ensemble Monte Carlo (on r2SCAN's valleys corrected by HSE06) gives Ag3 Te3 Y1 (No. 148) (bands: hse06, direction: fastest, kelvin: 300, field: 100, length: 50) an electron v<sub>avg</sub> from x = 0 to 50 nm under an applied field of 100 kV/cm of 0.28 10⁷ cm/s and a μ<sub>e</sub> along the field (Monte Carlo) of 430 cm²/Vs.